Computed values

We ran r2SCAN+rVV10 on FrAuSiS₃ (C2/m) (temp. 300 K) and found that its κL,a is 0.64 W/(m K), its κph ∥ b is 0.68 W/(m K) and its lattice thermal conductivity along [001] is 1.0 W/(m K).
We ran DFT (r2SCAN) on MgSO₄ (Cmcm) (temp. 300 K) and found that its lattice thermal conductivity is 9.2 W/(m K), its κ_lat without phonon-isotope scattering is 9.3 W/(m K), its polycrystalline lattice thermal conductivity (100 nm grain size) is 7.0 W/(m K), its phononic thermal diffusivity is 3.9 mm²/s, its CV/V is 2.37 MJ/(m³ K) and its Cv-weighted anharmonic phonon linewidth as % of frequency is 1.5.
We ran r2SCAN+U+rVV10 on InCrCl₆ (C2) (temp. 300 K) and found that its lattice thermal conductivity is 3.2 W/(m K), its κ_lat without phonon-isotope scattering is 3.3 W/(m K), its polycrystalline lattice thermal conductivity (100 nm grain size) is 2.2 W/(m K), its phononic thermal diffusivity is 2.1 mm²/s, its CV/V is 1.56 MJ/(m³ K) and its Cv-weighted anharmonic phonon linewidth as % of frequency is 1.6.
When YMgGaS₄ (Imma) (temp. 300 K) is calculated with DFT (r2SCAN), the lattice thermal conductivity is 5.9 W/(m K), the κ_lat without phonon-isotope scattering is 6.0 W/(m K), the polycrystalline lattice thermal conductivity (100 nm grain size) is 3.2 W/(m K), the phononic thermal diffusivity is 3.4 mm²/s, the CV/V is 1.74 MJ/(m³ K) and the Cv-weighted anharmonic phonon linewidth as % of frequency is 2.0.
When CaMnF₆ (R3̄) (temp. 300 K) is calculated with r2SCAN+U, the lattice thermal conductivity is 1.6 W/(m K), the κ_lat without phonon-isotope scattering is 1.6 W/(m K), the polycrystalline lattice thermal conductivity (100 nm grain size) is 1.4 W/(m K), the phononic thermal diffusivity is 0.68 mm²/s, the CV/V is 2.42 MJ/(m³ K) and the Cv-weighted anharmonic phonon linewidth as % of frequency is 5.9.
We ran r2SCAN+rVV10 on Ba₅CrN₅ (C2/m) (temp. 600 K) and found that its κL,a is 1.9 W/(m K), its κph ∥ b is 1.7 W/(m K) and its lattice thermal conductivity along [001] is 0.80 W/(m K).
We ran DFT (r2SCAN) on YBiO₄ (P2/c) (temp. 300 K) and found that its κL,a is 4.2 W/(m K), its κph ∥ b is 2.7 W/(m K) and its lattice thermal conductivity along [001] is 3.7 W/(m K).
When Mg₇SiN₆ (Ibam) (temp. 300 K) is calculated with DFT (r2SCAN), the κL,a is 8.8 W/(m K), the κph ∥ b is 9.1 W/(m K) and the lattice thermal conductivity along [001] is 7.3 W/(m K).
We ran r2SCAN+rVV10 on ScPSe2S2 (P-1) (at 600 K) and found that its κL,a is 1.7 W/(m K), its κph ∥ b is 1.3 W/(m K) and its lattice thermal conductivity along [001] is 0.46 W/(m K).
We ran r2SCAN+rVV10 on TmOI (P4/nmm) (at 300 K) and found that its lattice thermal conductivity is 6.0 W/(m K), its κ_lat without phonon-isotope scattering is 6.0 W/(m K), its polycrystalline lattice thermal conductivity (100 nm grain size) is 4.4 W/(m K), its phononic thermal diffusivity is 3.7 mm²/s, its CV/V is 1.60 MJ/(m³ K) and its Cv-weighted anharmonic phonon linewidth as % of frequency is 1.7.
When ZnTe (P6₄22) (temp. 300 K) is calculated with r2SCAN+rVV10, the lattice thermal conductivity is 4.3 W/(m K), the κ_lat without phonon-isotope scattering is 4.4 W/(m K), the polycrystalline lattice thermal conductivity (100 nm grain size) is 2.6 W/(m K), the phononic thermal diffusivity is 2.8 mm²/s, the CV/V is 1.57 MJ/(m³ K) and the Cv-weighted anharmonic phonon linewidth as % of frequency is 2.3. Experimentally, ZnTe (F-43m) has a thermal conductivity of 0.18 W/(cm K) (300 K, lattice part).
We ran r2SCAN+U on SrCu₃Mn₄O₁₂ (Im3̄) (temp. 300 K) and found that its lattice thermal conductivity is 19 W/(m K), its κ_lat without phonon-isotope scattering is 19 W/(m K), its polycrystalline lattice thermal conductivity (100 nm grain size) is 9.7 W/(m K), its phononic thermal diffusivity is 5.6 mm²/s, its CV/V is 3.30 MJ/(m³ K) and its Cv-weighted anharmonic phonon linewidth as % of frequency is 0.95.
When ordered Sn₀.₂₅Ge₀.₂₅Si₀.₅ (I4̄2d) (temp. 300 K) is calculated with DFT (r2SCAN), the lattice thermal conductivity is 55 W/(m K), the κ_lat without phonon-isotope scattering is 71 W/(m K), the polycrystalline lattice thermal conductivity (100 nm grain size) is 13 W/(m K), the phononic thermal diffusivity is 36 mm²/s, the CV/V is 1.51 MJ/(m³ K) and the Cv-weighted anharmonic phonon linewidth as % of frequency is 0.19.
When BiZnInS4 (Imma) (at 300 K) is calculated with DFT (r2SCAN), the lattice thermal conductivity is 2.6 W/(m K), the κ_lat without phonon-isotope scattering is 2.6 W/(m K), the polycrystalline lattice thermal conductivity (100 nm grain size) is 1.5 W/(m K), the phononic thermal diffusivity is 1.6 mm²/s, the CV/V is 1.66 MJ/(m³ K) and the Cv-weighted anharmonic phonon linewidth as % of frequency is 4.2.
We ran r2SCAN+U on CoB₂O₄ (C2/c) (temp. 600 K) and found that its lattice thermal conductivity is 7.8 W/(m K), its κ_lat without phonon-isotope scattering is 7.9 W/(m K), its polycrystalline lattice thermal conductivity (100 nm grain size) is 6.4 W/(m K), its phononic thermal diffusivity is 1.8 mm²/s, its CV/V is 4.32 MJ/(m³ K) and its Cv-weighted anharmonic phonon linewidth as % of frequency is 2.2.
We ran r2SCAN+U on MgNi₂O₃ (P3̄m1) (temp. 600 K) and found that its κL,a is 11 W/(m K), its κph ∥ b is 11 W/(m K) and its lattice thermal conductivity along [001] is 8.9 W/(m K).